First-principles data

Q: What does r2SCAN+rVV10 give for amorphous Nb₂O₅–TiO₂ (33.3 mol% Nb₂O₅, 66.7 mol% TiO₂) (remark: a learned potential made the glass)?
A: The electronic dielectric constant is 5.20 and the static dielectric constant is 30.3.

Task: estimate the r2SCAN+rVV10 result for amorphous ZrO₂–HfO₂–Al₂O₃ (59.7 mol% ZrO₂, 29.8 mol% HfO₂, 10.5 mol% Al₂O₃) (remark: a learned potential made the glass).
Answer: electronic dielectric constant 4.35 and static dielectric constant 20.4

Task: estimate the r2SCAN+rVV10 result for amorphous Hf₀.₄₄Al₀.₂₉Si₀.₁₇Zr₀.₁O₁.₃₇N₀.₃₂ (remark: a learned potential made the glass).
Answer: electronic dielectric constant 3.95 and static dielectric constant 13.7

Task: estimate the r2SCAN+rVV10 result for amorphous La₀.₃₉Hf₀.₃₃Zr₀.₂₈O₀.₈₅N₀.₆₄ (remark: a learned potential made the glass).
Answer: electronic dielectric constant 5.66 and static dielectric constant 26.0

Task: estimate the r2SCAN+rVV10 result for amorphous Si₁₁Se₈₉ (at.%) (remark: a learned potential made the glass).
Answer: electronic dielectric constant 6.40 and static dielectric constant 7.84

Task: estimate the r2SCAN+rVV10 result for amorphous ZnO–Ga₂O₃ (88.3 mol% ZnO, 11.7 mol% Ga₂O₃) (remark: a learned potential made the glass).
Answer: electronic dielectric constant 4.01 and static dielectric constant 12.5

Q: What does r2SCAN+rVV10 give for amorphous HfO₂-TiO₂-ZrO₂ (molar ratio 79:12:9) (remark: a learned potential made the glass)?
A: The electronic dielectric constant is 4.66 and the static dielectric constant is 24.4.

Q: What does r2SCAN+rVV10 give for amorphous SiO₂–K₂O–GeO₂ (58.8 mol% SiO₂, 17.6 mol% K₂O, 23.5 mol% GeO₂) (remark: a learned potential made the glass; the cells have voids)?
A: The electronic dielectric constant is 2.31 and the static dielectric constant is 5.70.

Task: estimate the r2SCAN+rVV10 result for amorphous Sn80Ge14Zn6 oxide (remark: a learned potential made the glass).
Answer: electronic dielectric constant 4.15 and static dielectric constant 14.4